First-principles data

CoTaO₄ (I4₁md) / DFT-PBE / unit-cell volume: 251.8 Å³ / number of atoms in the cell: 24
Zr₄Al₅C₇ (P6₃/mmc) / r2SCAN+rVV10 / volume of the unit cell (32 atoms): 385.3 Å³
Ta₃Mo₃CN₅ (P2) / DFT-PBEsol / cell volume (Z = 1): 123.9 Å³
TiSiC₂ (P3m1) / PET-OMat-S (machine-learned potential) / unit cell volume: 95.03 Å³ / number of atoms in the cell: 8